Computed values

Task: estimate the DFT (r2SCAN) result for ScAl3C3 (space group P63/mmc).
Answer: spontaneous polarisation 0.0 μC/cm²

Q: What does r2SCAN+U give for GaFeSr₂O₅ (space group Cmc2₁)?
A: The spontaneous polarisation is 49.9 μC/cm², the switching barrier upper bound is 148 meV/atom, the polar well depth upper bound is 148 meV/atom, the ideal switching field upper bound is 72.1 MV/cm and the non-polar reference's energy above the crystal is 148 meV/atom.

Q: What does DFT (r2SCAN) give for GaScSr₂S₅ (space group Cmc2₁)?
A: The spontaneous polarisation is 33.7 μC/cm², the switching barrier upper bound is 176 meV/atom, the polar well depth upper bound is 176 meV/atom, the ideal switching field upper bound is 87.5 MV/cm and the non-polar reference's energy above the crystal is 176 meV/atom.

Task: estimate the DFT (r2SCAN) result for layered perovskite Ti₂Pr₂O₇ (remark: 4f levels left out).
Answer: spontaneous polarisation 25.5 μC/cm², switching barrier upper bound 13.3 meV/atom, polar well depth upper bound 10.4 meV/atom, ideal switching field upper bound 22.1 MV/cm and non-polar reference's energy above the crystal 10.4 meV/atom

Q: What does r2SCAN+U give for TiVO3 (space group R3c)?
A: The spontaneous polarisation is 115 μC/cm², the switching barrier upper bound is 279 meV/atom, the polar well depth upper bound is 279 meV/atom, the ideal switching field upper bound is 61.2 MV/cm and the non-polar reference's energy above the crystal is 279 meV/atom.

Task: estimate the DFT (r2SCAN) result for ScBiO₃ (space group R3c).
Answer: spontaneous polarisation 108 μC/cm², switching barrier upper bound 86.2 meV/atom, polar well depth upper bound 86.2 meV/atom, ideal switching field upper bound 13.8 MV/cm and non-polar reference's energy above the crystal 86.2 meV/atom